Simulation summary

Hf2S3Se [Pm], -2.25% biaxial strain in the (100) plane, other dimensions held; PET-MAD-S 1.6+D3(BJ) (machine-learned potential); lowest optical-branch frequency at the BZ center (negative for an imaginary mode): 62.15 cm⁻¹
K2Ca2BiAs [P4mm], +1.5% biaxial strain in the (001) plane, other dimensions held; DFT-r2SCAN; lowest optical-branch frequency at the BZ center (negative for an imaginary mode): 39.12 cm⁻¹; mean clamped-ion dielectric constant: 5.777; mean long-wavelength refractive index: 2.404